Simulation summary

Calculations on Mn3Fe3Pt2Ni2 (P4mm, tetragonal) with DFT-r2SCAN (remark: another spin order may be lower) yield a total spin moment per formula unit of 21.63 μB.